First-principles data

LaAu4Al (Cmmm) by r2SCAN meta-GGA → quadrupole coupling size (Al) 2.03 MHz, highest NQR line (Al) 0.543 MHz
Ba2Cu2In (C2/c) by r2SCAN meta-GGA → interband ε2 (3 eV) 6.8, interband ε2 (5 eV) 4.0
Sr3Cu2As4 (C2/m) by r2SCAN meta-GGA → mean Bader charge (Sr) 1.44 e, mean Bader charge (Cu) -0.09 e, mean Bader charge (As) -1.03 e
CoRhSb2 (P-3m1) by r2SCAN meta-GGA → states at the Fermi level 0.47 per eV per atom
C4H8CdO6 (P2_1/c) by r2SCAN+rVV10 → elastic constant (C44) 17.5 GPa, elastic constant (C55) 14.0 GPa, elastic constant (C66) 17.4 GPa, elastic constant (C15) -5.2 GPa, elastic constant (C25) -4.5 GPa, elastic constant (C35) -5.0 GPa
Rb2CuMnS4 (Fddd) by r2SCAN+rVV10 → field gradient Vzz (Rb) 3.81 ×10²¹ V/m², field gradient's asymmetry (Rb) 0.70, quadrupole coupling size (Rb) 12.3 MHz, highest NQR line (Rb) 6.63 MHz, field gradient Vzz (Cu) -0.63 ×10²¹ V/m², field gradient's asymmetry (Cu) 0.25
La2NiSi3 (Fmmm) by r2SCAN meta-GGA (remark: metallic, and in good metals electrons carry most of the heat) → bulk over shear modulus 1.46, longitudinal sound speed 5.73 km/s, transverse sound speed 3.43 km/s, mean sound speed 3.80 km/s, Debye temperature 409 K, minimum lattice thermal conductivity 0.92 W/(m K)
interfacial P occupying an Ge-or-Si site in the Ti5Si3(0001)/Si0.5Ge0.5(111) contact, at a coverage of 1.88 × 10¹⁴ atoms cm⁻² by r2SCAN meta-GGA (remark: another sort of site lies lower; the contact is strongly strained; an idealized interface; this method failed its lab check) → energy relative to the main interface site (in place of Ge, in the interior of Si0.5Ge0.5) 2.12 eV, energy relative to the main interface site (in place of Si, in the interior of Si0.5Ge0.5) 2.14 eV, energy relative to the main interface site (in place of Si, in the sixth atomic layer of Si0.5Ge0.5) 1.97 eV, energy relative to the main interface site (in place of Ge, in the third atomic layer of Si0.5Ge0.5) 1.52 eV, energy relative to the main interface site (in place of Ge, in the first atomic layer of Si0.5Ge0.5) 1.29 eV, energy relative to the main interface site (in place of Si, in the first atomic layer of Ti5Si3) 0.65 eV
Co2CrO5 (C2/c) by r2SCAN+U shifted to the HSE06 gap → computed onset above band gap 0.00 eV, onset of direct absorption at 10 per μm 1.57 eV, efficiency of an ideal solar cell 0.5 μm thick by direct absorption 31.7 %
SrYCuSe2S (Cmcm), free holes by r2SCAN with spin–orbit coupling → Seebeck coefficient at 900 K (doping 1e+18 per cm³) 706 μV/K, Seebeck coefficient at 900 K (doping 1e+19 per cm³) 511 μV/K, Seebeck coefficient at 900 K (doping 1e+20 per cm³) 318 μV/K, Seebeck coefficient at 900 K (doping 1e+21 per cm³) 151 μV/K
Ca4Ta2O9 (P2_1/c), Cl_{O}, 4e site (0.17, 0.17, 0.55) by r2SCAN with HSE06 band edges (remark: further charges may be stable) → transition level above valence band (+1/0) 4.81 eV, transition level below conduction band (+1/0) 0.77 eV
CoAl(110)–ZrO2(110) (polar orthorhombic hafnia structure) interface by r2SCAN+rVV10 (remark: this method failed a lab check: a work of adhesion's change between two substrates) → work of separation 1.89 J/m², work of adhesion (at most twice the metal's surface energy) 1.89 J/m², contact angle 107 degrees